When BaSr$_2$GeO (P4/mmm) is calculated with r2SCAN+rVV10, the CIE 1976 lightness is 67, the CIE 1976 a* coordinate is 0.00, the CIELAB b* is -1 and the chroma C* is 1. When CoGa2Se4 (I-4) (at 300 K) is calculated with r2SCAN meta-GGA, the phonon frequency at 50% of cumulative κ$_{lat}$ (grain size 100 nm) is 53 cm-1 and the phonon frequency at 90% of cumulative κ$_{lat}$ (grain size 100 nm) is 97 cm-1. We ran r2SCAN meta-GGA on Na$_5$ReO$_6$ (sodium rhenium oxide) (C2/m) and found that its effective LO phonon energy ħω_LO is 54 meV. When Y$_4$AuC$_2$ (yttrium gold carbide) (Cmcm) is calculated with r2SCAN meta-GGA, the volume per atom is 21 A^3/atom. When Tl$_3$Bi$_3$NpSe$_8$ (thallium bismuth neptunium selenide) (R$\bar{3}$m) is calculated with r2SCAN+rVV10, the conduction-band effective mass is 0.37 m_0. We ran r2SCAN meta-GGA on YAu8Zn2 (C2/m) and found that its ε$_2$^inter(3 eV) is 8.5 and its ε$_2$^inter(5 eV) is 5.7. We ran DFT (PBEsol) on Mg$_2$Y$_2$LuIn intermetallic (P$\bar{3}$m1) (remark: without LO-TO splitting) and found that its highest Γ-point phonon frequency is 238 cm-1. When Ag$_4$ICl$_8$ (C2/m) is calculated with r2SCAN+rVV10, the Fermi-level DOS including spin-orbit effects is 0.40 per eV per atom. When an interstitial H atom (H_{i}) in Al2BiSe4 (P4/nnc) (in the growth regime where the defect forms most readily) is calculated with r2SCAN+rVV10 with HSE06 band edges, the formation energy at the VBM for charge state +1 is 0.23 eV, the formation energy at the VBM for charge state 0 is 2.33 eV and the formation energy at the VBM for charge state -1 is 4.10 eV. When the (11$\bar{2}$0) facet of PtPd intermetallic (P$\bar{6}$m2) (4.1-Å-thick slab) is calculated with HSE12, the computed bandgap energy is 0.0 eV. We ran r2SCAN+rVV10 with HSE06 band edges on I$\bar{4}$ InPS$_4$(100) with a Fm$\bar{3}$m sodium chloride (100) overlayer and found that its valence band lineup (NaCl measured from InPS$_4$) is -0.0998 eV and its conduction band lineup (NaCl measured from InPS$_4$) is 3.12 eV. We ran r2SCAN+U shifted to the HSE06 gap on Cu6MoO8 (Pm-3) and found that its refractive index n (λ → ∞) is 2.69, its electronic contribution to the dielectric constant is 7.26, its refractive index n (λ = 589 nm) is 3.04, its direct absorption onset at α = 1 μm⁻¹ is 2.77 eV, its computed absorption onset energy minus bandgap is 0.25 eV and its direct absorption onset at α = 10 μm⁻¹ is 2.77 eV. When aluminum arsenide (001) covered by CuGa$_2$ is calculated with r2SCAN meta-GGA, the interface energy per unit area is 0.74 J m⁻². When TlIn(BO$_3$)$_2$ (R$\bar{3}$) is calculated with r2SCAN+rVV10, the volume per atom is 11 A^3/atom. When Sr3Mn2MoO9 (P-3m1) is calculated with r2SCAN meta-GGA, the Curie transition temperature is 323 K, the mean-field critical temperature is 666 K, the Curie–Weiss θ is 666 K and the bandwidth of the spin-wave dispersion is 177 meV. When MnPtAsO6 (C2/c) (at 600 K) is calculated with r2SCAN+U, the phonon frequency at 50% of cumulative κ$_{lat}$ (grain size 100 nm) is 92 cm-1 and the phonon frequency at 90% of cumulative κ$_{lat}$ (grain size 100 nm) is 234 cm-1.